crystal	symmetry	theory	result
Pt₂NiAgAl₆	P3m1, No. 156	PET-OMat-S (machine-learned potential)	unit cell volume 160.3 Å³; number of atoms in the cell 10
HfRhSi	Pnma, No. 62	r²SCAN	conventional cell volume 187.5 Å³; number of formula units Z 4
Li₂InAlSeS₃	P1, No. 1	PBEsol	unit cell volume 173.8 Å³; number of formula units Z 1
Zr₄IrCu₃	P4/mmm, No. 123	RPBE	unit cell volume 143.7 Å³; number of atoms in the cell 8; volume per atom 17.96 Å³
NbWC₂	P-6m2, No. 187	PBEsol	unit cell volume (Z = 2) 86.19 Å³
1T-GeTe₂	-	r2SCAN+rVV10	cell volume V (Z = 1) 85.05 Å³; volume per atom 28.35 Å³
Si₁₅C₁₇	Pm, No. 6	r²SCAN	volume of the unit cell (Z = 1) 321.0 Å³
Cs₂Br₃Cl₆	C2/c, No. 15	r2SCAN+rVV10	volume of the conventional unit cell (Z = 4) 1456 Å³
CdH12TeO9	R3	PBEsol	unit cell volume (hexagonal axes, Z = 3) 630.0 Å³; volume per atom 9.131 Å³
Li₄AuNI₂	Immm, No. 71	r²SCAN	conventional cell volume 340.8 Å³; number of atoms in the cell 16
Zr2RuNiSi2	R-3m	PET-OMat-S (machine-learned potential)	volume of the conventional unit cell (hexagonal axes, Z = 3) 317.4 Å³
Al₂SiSe	I-42d, No. 122	LDA	cell volume (16 atoms) 364.2 Å³
ScNi	Pm-3m	HSEsol	unit cell volume 30.36 Å³; number of formula units Z 1; volume per atom 15.18 Å³
Y₂Sn	P4/nmm, No. 129	r²SCAN	cell volume (Z = 2) 175.1 Å³
AgTmS₂	I4₁md, No. 109	r2SCAN+rVV10	conventional cell volume (Z = 4) 335.2 Å³
Tl₂Cu₂SiTe₄	Ibam, No. 72	r2SCAN+rVV10	cell volume V (Z = 4) 985.0 Å³
Zr₂AuGe₂	P4/mbm, No. 127	PBEsol	volume of the unit cell 179.8 Å³; number of atoms in the cell 10; volume per atom 17.98 Å³
Ta₃NiSi₄	Pm, No. 6	r²SCAN	conventional cell volume 116.3 Å³; number of atoms in the cell 8
SrPt₂In₂	I4/mmm, No. 139	r²SCAN	unit cell volume 231.1 Å³; number of atoms in the cell 10
BAlSb₂	R3m, No. 160	r²SCAN	cell volume (hexagonal axes, 12 atoms) 284.9 Å³
Sr₄Cu₄Sc₃AlN₄	I4mm, No. 107	HSE06	unit cell volume 621.0 Å³; number of formula units Z 2
Ga₄Te₂SeS	P3m1, No. 156	PBE+D3(BJ)	cell volume V 211.4 Å³; number of atoms in the cell 8
CFN	Pmmn, No. 59	vdW-DF3-opt1	unit-cell volume (Z = 2) 97.29 Å³
B2 LaMg	Pm-3m	SCAN	unit cell volume (2 atoms) 62.28 Å³